DFT results

orthorhombic VCrO$_{4}$ in No. 63 by r²SCAN+U+rVV10 -> total magnetization 0.00 μB per formula unit
BiSm$_{2}$O$_{2}$ in No. 139 by r²SCAN (remark: other calculations of this phase find no net moment) -> total magnetic moment 10.21 μB/formula unit
PdCo$_{3}$Ni$_{2}$ in No. 187 by vdW-DF-C09 (remark: another spin order may be lower) -> net magnetic moment 6.83 μB/formula unit
Pt$_{4}$Ni$_{3}$Fe in No. 139 by r²SCAN -> magnetic moment 7.49 μB/formula unit
Ba3SiO5 in I4/mcm by HSE -> total magnetic moment per formula unit 0.00 μB
C$_{14}$H$_{20}$MnN$_{2}$O$_{10}$ in No. 2 by r²SCAN+rVV10 -> magnetic moment per formula unit 5.00 μB
Pb$_{2}$V$_{3}$TiGe$_{2}$ in No. 156 by r²SCAN (remark: another spin order may be lower) -> net moment 4.03 μB/formula unit
MoKPO$_{5}$Cl in No. 129 by GGA-PBEsol (remark: other calculations of this phase find no net moment) -> magnetic moment 1.00 μB/formula unit
Hf$_{5}$Tl$_{10}$O$_{2}$F$_{30}$ in No. 2 by r²SCAN+rVV10 -> net magnetic moment per f.u. 0.00 μ_B
Mo$_{2}$O$_{3}$ in No. 182 by r²SCAN+U -> net magnetic moment 0.00 μB/formula unit
Al$_{2}$AgCo$_{2}$ in No. 12 by PBEsol+SOC (remark: another spin order may be lower) -> total magnetic moment per formula unit 2.47 μB
ZnNiSr in No. 62 by r²SCAN -> net magnetic moment per f.u. 0.00 μ_B